Computed values

## Zn$_2$RbAsH$_2$ [Cmcm]
r2SCAN results
volume: 20.7 Å³ per atom

## Ti5Ni3 [P4/mmm], -1.2% biaxial strain in the (001) plane
MEAM (force field) results
volume: 14.1 Å³ per atom

## NiO$_2$ (nickel dioxide) [R-3m]
r2SCAN+U+rVV10 results
volume: 10.6 Å³ per atom

## TiNp$_2$Tl$_2$S$_6$ [C2/m]
r2SCAN+rVV10 results
volume: 26.4 Å³ per atom